When tetragonal strontium gallium oxide Sr3Ga2O6 (I4/mmm, no. 139) is calculated with r²SCAN, the unit cell volume is 299.0 Å³ and the number of atoms in the cell is 22. We ran PET-MAD-S 1.6 (machine-learned potential) on Ti7C3N4 (I4mm) and found that its volume of the unit cell (28 atoms) is 275.5 Å³. When tetragonal Ti2V2Ru intermetallic (I4/mmm, no. 139) is calculated with OFR2, the conventional cell volume (Z = 2) is 142.5 Å³. We ran HSE on tetragonal Co4Ni3Pt3Cu2 intermetallic (I4/mmm, no. 139) and found that its cell volume is 311.7 Å³ and its number of formula units Z is 2. When cubic hafnium tantalum carbide HfTa3C4 (Pm-3m, no. 221) is calculated with r²SCAN, the volume of the unit cell (Z = 1) is 91.31 Å³ and the volume per atom is 11.41 Å³. We ran rVV10 on monoclinic Se7Sn3TaTe (Pm, no. 6) and found that its unit cell volume is 330.7 Å³ and its number of atoms in the cell is 12. We ran GGA-PBEsol on In3GaAl2P2As4 (Pm) and found that its unit-cell volume (Z = 1) is 294.0 Å³. When orthorhombic lanthanum yttrium gallium silicide LaYGaSi (Amm2, no. 38) is calculated with SCAN, the unit cell volume is 197.8 Å³ and the number of formula units Z is 2. When tetragonal copper chloride CuCl2 (P4/mmm, no. 123) is calculated with PBE+D3(BJ), the volume of the conventional unit cell (3 atoms) is 74.92 Å³ and the volume per atom is 24.97 Å³. When orthorhombic COZr4 (Pnc2, no. 30) is calculated with r²SCAN, the cell volume (12 atoms) is 197.4 Å³ and the volume per atom is 16.45 Å³. We ran r²SCAN on trigonal AlGeTe3 (P-31m, no. 162) and found that its volume of the unit cell is 313.6 Å³ and its number of formula units Z is 2. We ran GGA-PBEsol on Li3Ba2TaN4 (C2/c) and found that its unit cell volume is 603.3 Å³ and its number of formula units Z is 4. When triclinic Tl2Mn(H2P2O7)2·2H2O (P-1, no. 2) is calculated with r2SCAN+U, the volume of the unit cell is 380.4 Å³ and the number of atoms in the cell is 31. We ran r²SCAN on triclinic zinc tin chloride ZnSn2Cl6 (P1, no. 1) and found that its cell volume V (Z = 2) is 545.6 Å³. When SrMnGeO5 (C2/c) is calculated with r2SCAN+U, the volume of the conventional unit cell is 386.6 Å³ and the number of atoms in the cell is 32. When tetragonal O2Si (I-4, no. 82) is calculated with HISS, the cell volume is 394.6 Å³ and the number of atoms in the cell is 24. When B2 CoGa (Pm-3m) is calculated with HSE, the unit cell volume (2 atoms) is 22.90 Å³. When tetragonal scandium tin oxide Sc3SnO (P4/mbm, no. 127) is calculated with r²SCAN, the conventional cell volume is 176.6 Å³ and the number of atoms in the cell is 10. When tetragonal radium actinium oxide RaAc2O4 (I-42d, no. 122) is calculated with r²SCAN, the unit cell volume (28 atoms) is 520.5 Å³. We ran r2SCAN+rVV10 on cubic magnesium zinc oxide MgZn3O4 (Pm-3m, no. 221) and found that its unit cell volume is 76.48 Å³, its number of formula units Z is 1 and its volume per atom is 9.560 Å³. We ran GGA-PBEsol on tetragonal magnesium tin telluride Mg2SnTe4 (I-42m, no. 121) and found that its volume of the unit cell is 488.4 Å³, its number of atoms in the cell is 14 and its volume per atom is 34.88 Å³. We ran r2SCAN+rVV10 on tetragonal NaHf3Pd5 intermetallic (I4mm, no. 107) and found that its cell volume (18 atoms) is 328.7 Å³ and its volume per atom is 18.26 Å³. When orthorhombic lithium indium titanium oxide LiInTi2O6 (Pmc21, no. 26) is calculated with r²SCAN, the cell volume V (20 atoms) is 209.4 Å³. We ran CHGNet 0.3.0 (machine-learned potential) on Ca3SnNb2O9 (P-3m1) and found that its unit cell volume (Z = 1) is 202.7 Å³.